Computed values

At the r2SCAN level, Mn3SiTi2 (#166) shows a density of states at the Fermi level of 0.58 per eV per atom.